First-principles data

r2SCAN+rVV10 predicts that SnCu2Se2S [Cc] has a unit cell volume (Z = 4) of 523.7 Å³.

PBE gives Cr2BiYO6 [R3] a unit cell volume (hexagonal axes, Z = 3) of 379.5 Å³.

MS-B86bl predicts that AlTaW4 [Cmmm] has a conventional cell volume (Z = 2) of 192.0 Å³.

r²SCAN predicts that Fe3Sb [I4/mmm] has a unit cell volume (Z = 2) of 111.9 Å³.

TM predicts that Al2TiSi [I4/mmm] has a unit cell volume of 117.1 Å³ and a number of atoms in the cell of 8.

HSE12 predicts that In2NbZr3C2 [P3m1] has a volume of the unit cell (8 atoms) of 139.5 Å³ and a volume per atom of 17.44 Å³.

PET-OMAD-S (machine-learned potential) gives AlZn3Sr2 [P-6m2] a cell volume V (Z = 1) of 147.8 Å³.

r²SCAN gives IrInS [Pmn21] a volume of the conventional unit cell of 110.9 Å³, a number of atoms in the cell of 6 and a volume per atom of 18.49 Å³.

r2SCAN+rVV10 predicts that Ti10Ge3As3 [P-62m] has a cell volume V (16 atoms) of 252.3 Å³ and a volume per atom of 15.77 Å³.

PBEsol predicts that Ti2SrBa3O8 [Amm2] has a unit-cell volume of 408.5 Å³, a number of atoms in the cell of 28 and a volume per atom of 14.59 Å³.

r²SCAN gives WMoN [P4/nmm] a volume of the unit cell of 71.94 Å³ and a number of formula units Z of 2.

r²SCAN gives IrOs6Re [Pmm2] a unit cell volume of 112.7 Å³ and a number of formula units Z of 1.

r2SCAN+D3(BJ)-ATM predicts that HfRhAs [P-62m] has a cell volume V (9 atoms) of 145.4 Å³ and a volume per atom of 16.15 Å³.

r²SCAN gives AlGe [Cmcm] a unit-cell volume of 1902 Å³, a number of atoms in the cell of 96 and a volume per atom of 19.81 Å³.

PBEsol gives Ag2GaAlO4 [C2/m] a unit cell volume of 173.6 Å³, a number of formula units Z of 2 and a volume per atom of 10.85 Å³.

r²SCAN gives NiAu2Tl3Bi3 [P-62m] a volume of the conventional unit cell of 226.5 Å³ and a number of atoms in the cell of 9.

r²SCAN gives Fe4O5 [Cmcm] a unit cell volume of 351.4 Å³ and a number of formula units Z of 4.

PBEsol gives Fe2Mn [Cmcm] a unit cell volume (Z = 4) of 119.5 Å³.

r²SCAN gives Ta19C20 [P4/m] a cell volume V of 441.5 Å³, a number of formula units Z of 1 and a volume per atom of 11.32 Å³.

r²SCAN predicts that RhCu2 [P-62m] has a cell volume V (Z = 3) of 114.2 Å³.

SCAN predicts that IrRhGe4 [P4/mmm] has a cell volume V (6 atoms) of 100.3 Å³ and a volume per atom of 16.72 Å³.

r²SCAN gives CuLiTe [F-43m] a unit cell volume (Z = 4) of 226.2 Å³.

r²SCAN predicts that Al4Ti8CN3 [P-3m1] has a conventional cell volume (Z = 1) of 212.6 Å³.

GFN1-xTB (tight binding) gives 4H-SiC [P63mc] a volume of the conventional unit cell of 90.36 Å³ and a number of atoms in the cell of 8.